First-principles data

compound & space group & case & theory & remark & result \\
\hline
BaU2N4 & Fd-3m & - & HSE06 hybrid DFT & - & calculated VBM–CBM gap 2.3 eV \\
AlCuTe$_4$Zn$_2$ & I-42m, No. 121 & - & HSE06 hybrid DFT & - & calculated minimum vertical band gap 2.192 eV \\
film of cubic Sr$_3$SnO(110) on rhombohedral BaTiO$_3$(11-20) & - & - & r2SCAN+rVV10 & this method failed a lab check: work of separation & separation work 1.18 J/m2 \\
F$_5$OV$_2$ & P1, No. 1 & - & r2SCAN+U & - & valence-band effective DOS at room temperature 3.8e+20 per cm³; splitting between the top valence band and the next same-spin band 0.04 eV; depth of the opposite-spin valence-band top below the VBM 2.84 eV \\
Rh$_5$TaTi$_4$ & P4/mmm, No. 123 & - & r2SCAN meta-GGA & - & Fermi-level density of states g(E$_F$) in the presence of SOC 0.69 per eV per atom; cohesive energy including spin-orbit coupling 5.98 eV/atom \\
MoNb$_3$W$_2$ & P2/m, No. 10 & +0.75% uniaxial strain along [001] & TM & - & calculated VBM–CBM gap 0.0 eV \\
Gd3YO6 & R-3 & - & r2SCAN meta-GGA & - & DOS effective mass m$_d$* of the conduction band 0.62 m0; N$_C$ (300 K) 1.2e+19 per cm³; spacing of the two lowest conduction bands in the spin channel of the CBM 0.51 eV; m$_h$* 11 m0; DOS effective mass m*$_{DOS}$ (holes) 19 m0; valence-band effective DOS at room temperature 2.1e+21 per cm³ \\
Al$_3$Sc$_3$Zn & Imm2, No. 44 & - & r2SCAN meta-GGA & - & magnetic polarization J 0.078 T; spin polarization at the Fermi level 16 % \\
C$_6$Ti$_5$W & P-6m2, No. 187 & - & DFT (PBEsol) & - & calculated density 6.560 g/cm^3; average nearest-neighbor distance ⟨d$_{NN}$⟩ 2.168 Å; unit-cell edge length a 2.977 Å; unit-cell parameter c 16.33 Å; mean Ti-site bond distance (CN = 6) 2.197 Å \\
Al$_4$AuGa$_2$La & P4/mmm, No. 123 & - & HSEsol & - & DOS near E$_F$ (about ±0.4 eV) 0.201 states/eV per atom; Hill shear modulus 43.85 GPa; VRH-averaged elastic modulus E 113.9 GPa; C$_{11}$ 125.8 GPa; C$_{12}$ 73.31 GPa; C$_{13}$ 74.82 GPa \\
FeGe$_2$Mn$_3$ & Ibam, No. 72 & - & r2SCAN meta-GGA & - & calculated density 6.95 g/cm^3; E$_{hull}$ (compound itself excluded from the hull) 8 meV per atom; atomization energy per atom 3.85 eV/atom; electronic DOS g(E$_F$) 0.70 per eV per atom \\
Ga$_4$LaZn$_2$ & P-4m2, No. 115 & - & DFT (PBEsol) & - & net spin moment 0.0 Bohr magnetons per atom \\